Simulation summary

## cubic PdSn2 (Fm-3m)
DFT-r2SCAN results
unit-cell volume (Z = 4): 272.2 Å³

## monoclinic Fr3CuAg2Bi2 (C2/m)
DFT-PBEsol results
unit-cell volume: 600.9 Å³
number of atoms in the cell: 16

## tetragonal Ti2Pt2GeSi (P-4m2)
TPSS results
unit-cell volume: 103.1 Å³
number of formula units Z: 1

## LaPbO2Br (I4mm)
DFT-r2SCAN results
unit-cell volume: 222.6 Å³
number of formula units Z: 2

## LaRhSn2 (P21/m)
DFT-r2SCAN results
unit-cell volume (Z = 2): 190.4 Å³
volume per atom: 23.80 Å³

## stannite-type Cu2HgSnTe4
PET-OMAD-S (machine-learned potential) results
unit-cell volume: 474.4 Å³
number of atoms in the cell: 16
volume per atom: 29.65 Å³

## tetragonal HfSiO (P4/nmm)
DFT (LDA) results
unit-cell volume: 74.75 Å³
number of formula units Z: 2

## hexagonal ZnNi2Cu3 (P6/mmm)
DFT-r2SCAN results
unit-cell volume (Z = 1): 75.22 Å³